Calculated properties

Within PET-OMAD-S (machine-learned potential), Hg₈CaSr₃ [Cm] is found to have a unit cell volume of 636.6 Å³ and a number of atoms in the cell of 24. Within r2SCAN meta-GGA, Ca2RuCu [Amm2] is found to have a unit cell volume (Z = 2) of 184.7 Å³. YNiSn2O7 [Cmme] was studied in PBE+U, where its unit cell volume equals 545.2 Å³ and its number of atoms in the cell equals 44. Within PET-MAD-S 1.6 (machine-learned potential), Hg₂PF [R3m] is found to have a unit cell volume (hexagonal axes, 12 atoms) of 280.8 Å³. Ag₂B [P6₃/mmc] was studied in SCAN, where its unit cell volume equals 83.78 Å³ and its number of formula units Z equals 2. Within r2SCAN meta-GGA, FeSi2 [Fm-3m] is found to have a unit cell volume (Z = 4) of 154.9 Å³. FeInBaF₆ [P3m1] was studied in r2SCAN meta-GGA, where its unit cell volume equals 135.2 Å³ and its number of formula units Z equals 1. Within r2SCAN meta-GGA, Mo₄Ta₃Ti [Cmm2] is found to have a unit cell volume (16 atoms) of 265.8 Å³. Sr2CdO2I2 [C2/m] was studied in HSEsol, where its unit cell volume equals 351.8 Å³ and its number of atoms in the cell equals 14. RuHfSi [P6̄m2] was studied in r2SCAN+SOC, where its unit cell volume equals 47.74 Å³ and its number of formula units Z equals 1. Within PET-OMat-S (machine-learned potential), In₄SbAlAs₅P [Cm] is found to have a unit cell volume of 690.9 Å³ and a number of formula units Z of 2. Within r2SCAN meta-GGA, Bi₂PbSr₄Ba [I4̄m2] is found to have a unit cell volume of 788.3 Å³ and a number of formula units Z of 2. Cu₂Co₃Fe [P2/m] was studied in DFT (PBEsol), where its unit cell volume equals 65.09 Å³ and its number of formula units Z equals 1. PdNb₂Li [P4/nmm] was studied in r2SCAN meta-GGA, where its unit cell volume equals 132.6 Å³, its number of atoms in the cell equals 8 and its volume per atom equals 16.57 Å³. Within PBE+D3(BJ), Mo3ReS5Se3 [P3m1] is found to have a unit cell volume (Z = 1) of 217.7 Å³. Au [I4/mmm] was studied in DFT-LDA, where its unit cell volume (2 atoms) equals 33.09 Å³ and its volume per atom equals 16.54 Å³. Within rev-vdW-DF2, Ga₃AlIn₂Te₅Se [Cm] is found to have a unit cell volume of 756.3 Å³ and a number of atoms in the cell of 24. TaAu₃S₄ [P4̄3m] was studied in r2SCAN meta-GGA, where its unit cell volume equals 209.2 Å³, its number of formula units Z equals 1 and its volume per atom equals 26.15 Å³. Within PET-OMAD-S (machine-learned potential), bcc V is found to have a unit cell volume of 25.88 Å³ and a number of atoms in the cell of 2. Dy4Co13C4 [Cmmm] was studied in DFT (PBE), where its unit cell volume (Z = 2) equals 535.9 Å³ and its volume per atom equals 12.76 Å³. Within r2SCAN+rVV10, IrSi₂ [I4/mcm] is found to have a unit cell volume (Z = 4) of 170.6 Å³. ZnIr [R3̄m] was studied in r2SCAN meta-GGA, where its unit cell volume (hexagonal axes, Z = 3) equals 83.10 Å³. Within DFT (PBEsol), AgKF₅ [C2/m] is found to have a unit cell volume of 216.1 Å³ and a number of atoms in the cell of 14. Within r2SCAN+rVV10, HgLuLiTe₃ [R3m] is found to have a unit cell volume (hexagonal axes) of 571.0 Å³ and a number of atoms in the cell of 18.